Q: What does DFT-PBEsol give for CaNb2O6 [C2/m]?
A: The electron effective mass m* is 1.17 m_e.

Q: What does r2SCAN+rVV10 give for Tl2ThTe3 [C2/m]?
A: The electron effective mass m* is 1.90 m_e.

Q: What does DFT-r2SCAN give for YAs$_{3}$O$_{9}$ [Cc]?
A: The electron effective mass m* is 0.65 m_e.

Task: estimate the DFT-r2SCAN result for ascharite (Mg$_{2}$[B$_{2}$O$_{4}$(OH)](OH)).
Answer: electron effective mass m* 0.49 m_e

Q: What does DFT-PBEsol give for Pb$_{2}$AlNbO$_{6}$ [Fm-3m]?
A: The electron effective mass m* is 0.56 m_e.

Task: estimate the r2SCAN+rVV10 result for KGeBrF$_{2}$ [P2$_{1}$/m].
Answer: electron effective mass m* 0.95 m_e

Q: What does r2SCAN+rVV10 give for CsAg2SnCl8 [P-1]?
A: The electron effective mass m* is 0.97 m_e.

Q: What does r2SCAN+rVV10 give for Zn$_{4}$MnTe$_{5}$ [I-4]?
A: The electron effective mass m* is 1.20 m_e.

Task: estimate the DFT-r2SCAN result for Sm$_{5}$As$_{2}$O$_{10}$Cl [C2/m].
Answer: electron effective mass m* 0.88 m_e

Task: estimate the DFT-r2SCAN result for BaYF$_{5}$ [C2/c].
Answer: electron effective mass m* 0.64 m_e

Task: estimate the DFT-r2SCAN result for Hf$_{2}$ON$_{2}$ [P1].
Answer: electron effective mass m* 0.66 m_e

Q: What does r2SCAN+D4 give for Sr$_{2}$P$_{2}$O$_{7}$ (strontium pyrophosphate) [C2/m]?
A: The electron effective mass m* is 0.51 m_e.

Task: estimate the DFT-r2SCAN result for VHO [F-43m].
Answer: electron effective mass m* 1.90 m_e

Q: What does DFT-r2SCAN give for CuScS$_{2}$ [Pnma]?
A: The electron effective mass m* is 1.10 m_e.

Q: What does DFT-r2SCAN give for ordered NaAgCl$_{1.5}$Br$_{0.5}$ [P4/mmm]?
A: The electron effective mass m* is 0.31 m_e.

Q: What does r2SCAN+U give for MgIn$_{6}$WO$_{12}$ [P-1]?
A: The electron effective mass m* is 0.28 m_e.

Task: estimate the r2SCAN+U result for Mn$_{3}$Ga$_{2}$O$_{8}$ [C2/m].
Answer: electron effective mass m* 4.10 m_e

Q: What does DFT-HSE06 give for In$_{2}$Al$_{3}$GaAs$_{4}$Sb$_{2}$ [P1]?
A: The electron effective mass m* is 0.08 m_e.

Q: What does PBEsol+D3(BJ) give for a sheet of MgI2 [P3m1] (2 layers)?
A: The electron effective mass m* is 0.73 m_e.

Task: estimate the r2SCAN+rVV10 result for Li$_{2}$UAt$_{6}$ [P-31m].
Answer: electron effective mass m* 9.20 m_e

Task: estimate the r2SCAN+rVV10 result for C$_{30}$H$_{26}$F$_{8}$N$_{4}$O$_{2}$ [P-1].
Answer: electron effective mass m* 11.00 m_e

Task: estimate the DFT-r2SCAN result for TlBaClF$_{4}$ [C2/m].
Answer: electron effective mass m* 1.10 m_e

Q: What does DFT-r2SCAN give for LiBSe3 [P-1]?
A: The electron effective mass m* is 0.56 m_e.

Q: What does DFT-HSE06 give for AuGaSeTe [Cc] (remark: doubtful: it relaxed to a cell whose proportions differ from the given one's by over 8%)?
A: The electron effective mass m* is 0.12 m_e.